Computed values

optB88-vdW gives BaAgZnIn [R3m] a cell volume V (hexagonal axes) of 340.4 Å³ and a number of atoms in the cell of 12.
vdW-DF3-opt2 predicts that Pb4Hg2Se5Te [P-3m1] has a cell volume V of 336.5 Å³ and a number of formula units Z of 1.
PET-OMAD-S (machine-learned potential) gives Cd2SeTe [Pmmn] a cell volume V of 197.3 Å³ and a number of atoms in the cell of 8.
r²SCAN-L gives Sc₄SbTeSe₂ [P2/m] a cell volume V (8 atoms) of 182.1 Å³.
GGA-PBEsol gives Mn₂Au₅ [C2/m] a cell volume V of 229.4 Å³ and a number of atoms in the cell of 14.
HISS predicts that CuIn2SnBi [P3m1] has a cell volume V of 128.1 Å³, a number of atoms in the cell of 5 and a volume per atom of 25.61 Å³.
SevenNet-l3i5 (machine-learned potential) predicts that L12-ordered Fe₃Pd has a cell volume V of 52.14 Å³, a number of atoms in the cell of 4 and a volume per atom of 13.03 Å³.
r2SCAN meta-GGA gives Hf₂ZrAu [P4₂/mmc] a cell volume V of 163.1 Å³ and a number of atoms in the cell of 8.
MS2 predicts that ZrRuAg₂ [I4/mmm] has a cell volume V of 132.7 Å³ and a number of atoms in the cell of 8.
GGA-PBEsol gives PtCoO2 [R-3m] a cell volume V (hexagonal axes, Z = 3) of 121.0 Å³.
rVV10 predicts that Ge2PtSe5S [Cm] has a cell volume V of 407.9 Å³ and a number of formula units Z of 2.
PET-OMat-S (machine-learned potential) predicts that Mg₂CdZnSe₄ [Pm] has a cell volume V of 214.5 Å³ and a number of formula units Z of 1.
GGA-PBEsol predicts that La₄Pd₂Ag₅ [P2/m] has a cell volume V (11 atoms) of 262.8 Å³ and a volume per atom of 23.89 Å³.
r²SCAN+rVV10 predicts that NaGaTe2 [I-42d] has a cell volume V (Z = 4) of 526.1 Å³.
r2SCAN meta-GGA predicts that ThW₂O₈ (thorium(IV) tungstate) [I4̄] has a cell volume V of 320.1 Å³, a number of formula units Z of 2 and a volume per atom of 14.55 Å³.
r²SCAN+rVV10 predicts that ZnBi₂O₄ [C2/m] has a cell volume V of 205.9 Å³ and a number of atoms in the cell of 14.